DFT results

compound, symmetry, case, method, remark, result
α-tetragonal elemental boron, -, -, DFT (r2SCAN), -, interband ε_2 at 0.5 eV 53; interband ε_2 at 0.75 eV 28; interband ε_2 at 1 eV 18; interband ε_2 at 1.25 eV 12; interband ε_2 at 1.5 eV 6.1; interband ε_2 at 2 eV 3.4
NiSi2P3, Cm, -, AM05, doubtful: it includes the strain energy of another functional's geometry, E_form -0.23 eV atom⁻¹
PtIn3Ga3Ge2 (platinum indium gallium germanide), P-62m, -, DFT (r2SCAN), -, per-atom electron population of the occupied Pt(5d) states 8.9; Pt 5d-band center vs. E_F (occupied states) -4.02 eV; per-atom electron population of the occupied In(5s) states 1.2; In 5s-band center vs. E_F (occupied states) -4.51 eV; per-atom electron population of the occupied In(5p) states 1.6; In 5p-band center vs. E_F (occupied states) -4.60 eV
SiO0.4N1.07 glass, -, -, r²SCAN+rVV10, a learned potential made the glass, density d 2.89 g/cm^3
Y3Cu2Ag, P4/mmm, -, DFT (PBEsol), -, wavenumber of the lowest-lying optical phonon at the Brillouin zone centre (negative if imaginary) 66.72 cm^-1; ρ_ph(300 K) in the ab plane 20.61 μΩ·cm; 300 K lattice-scattering resistivity along c 24.07 μΩ·cm; electron-phonon coupling strength λ 0.378; mean free path of electrons at 300 K 6.234 nm
CaCoN (calcium cobalt nitride), P42/mmc, -, DFT (r2SCAN), -, conduction-band density-of-states effective mass 2.2 m_e; N_c at 300 K 8.1e+19 per cm³; energy separation to the next conduction band of the same spin 0.10 eV; m_h* 0.12 m_e; hole DOS mass m_dh 0.12 m_e; VB effective density of states at 300 K 9.9e+17 per cm³
GdAgGa2Al, I-4m2, -, PBEsol+U, -, electronic density of states near the Fermi level (within about 0.2 eV) 0.217 states/eV per atom; spin polarization ratio near the Fermi energy 0.97 %; largest on-site spin moment 6.929 μB
Sr-La-Ag-Sn compound SrLaAg2Sn2, P-3m1, at the lattice parameters of SrLaAg2Ge2, DFT (PBEsol), -, electronic density of states near the Fermi level (within about 0.2 eV) 0.577 states/eV per atom; directionally averaged bare plasma frequency 3.373 eV; Drude plasma frequency for light polarized in the basal plane 3.360 eV; unscreened plasma frequency along c 3.397 eV; ρ × λ (directional average) 19.93 10⁻¹⁶ Ω m²; ρλ perpendicular to the c-axis 20.99 10⁻¹⁶ Ω m²
tantalum(II) oxide, R-3m, -, HISS, -, wavenumber of the lowest-lying optical phonon at the Brillouin zone centre (negative if imaginary) 229.0 cm^-1
sanmartinite (zinc tungsten oxide), -, Al substitutional on Zn, r²SCAN with HSE06 band edges, further charges may be stable, PL band width W(300 K) for hole capture by the 0 state 0.57 eV
Cs3NaMo2O8, P-3m1, -, DFT (r2SCAN), -, ε_inf 2.75; ε_ion 5.71; refractive index (RI) 1.66; Δn 0.032; sub-bandgap reflectance 0.061; high-frequency polarizability α_∞ 25.2 Å³ per formula unit
ZnNiCr4S8 (zinc nickel chromium sulfide), F-43m, -, DFT (r2SCAN), -, per-atom electron population of the occupied S(3p) states 4.8; occupied S 3p band centre relative to the VBM -3.40 eV